Formula & Space group & System & Theory & Remark & Result \\
\hline
gamma-CuTi & - & under biaxial strain of -2.4% in the (100) plane & DFT (r2SCAN) & - & density of states N(E) averaged over approximately EF ± 0.2 eV 0.565 states/eV per atom; average vF 3.936 10⁵ m/s; total energy per atom referenced to zero strain 9.993 meV/atom; average in-plane stress (σxx + σyy)/2 (tensile > 0) -4.770 GPa \\
Au2GeSTe2 & P3m1 & on the lattice of In2GeSTe2 & hybrid DFT (HSE06) & doubtful: a control may not isolate what it is meant to, or may not be quite as described & density of states N(E) averaged over approximately EF ± 0.2 eV 0.474 states/eV per atom \\
Ni₅Pd₂Co₂ & - & (100)-oriented film, thickness ≈ 10 Å, indices referred to the ordered cell, Pt substituted for the outermost Co & DFT (r2SCAN) & - & density of states N(E) averaged over approximately EF ± 0.2 eV 1.079 states/eV per atom; spin polarisation of the electronic states near the Fermi level -75.03 %; max. atomic spin moment ms 2.018 μB \\
CuZr₆As₂ & P-62m, hexagonal & - & DFT-LDA & - & density of states N(E) averaged over approximately EF ± 0.2 eV 0.952 states/eV per atom \\
PtRu₂W & Amm2, orthorhombic & under biaxial strain of -1% in the (001) plane & DFT (PBEsol) & - & density of states N(E) averaged over approximately EF ± 0.2 eV 0.761 states/eV per atom; total energy per atom referenced to zero strain 4.591 meV/atom; average in-plane stress (σxx + σyy)/2 (tensile > 0) -5.168 GPa \\
ordered AgInSe₁.₅S₀.₅ & Pm, monoclinic & - & optB86b-vdW & - & density of states N(E) averaged over approximately EF ± 0.2 eV 0.059 states/eV per atom \\
NbHfC₂ & R3m, rhombohedral & at the lattice parameters of TiNbC₂ & DFT (r2SCAN) & - & density of states N(E) averaged over approximately EF ± 0.2 eV 0.443 states/eV per atom; average vF 3.370 10⁵ m/s \\
Al₂ZnAuY & I4mm, tetragonal & - & M11-L & - & density of states N(E) averaged over approximately EF ± 0.2 eV 0.357 states/eV per atom \\
HfWS2Te2 & P3m1 & - & TM & - & density of states N(E) averaged over approximately EF ± 0.2 eV 0.382 states/eV per atom \\
IrTi₅ & Cmmm, orthorhombic & - & DFT (r2SCAN) & - & density of states N(E) averaged over approximately EF ± 0.2 eV 1.469 states/eV per atom; energy relative to the C2/m phase 12.73 meV/atom \\
ZnPd₂V(1 1 0) surface & P4/mmm, tetragonal & thickness t = 3.9 Å & HSE03 & - & density of states N(E) averaged over approximately EF ± 0.2 eV 0.848 states/eV per atom \\
ZnMg₃Ca(0 1 0) surface & P2₁/m, monoclinic & thickness t = 8.5 Å & hybrid DFT (HSE06) & doubtful & density of states N(E) averaged over approximately EF ± 0.2 eV 0.371 states/eV per atom \\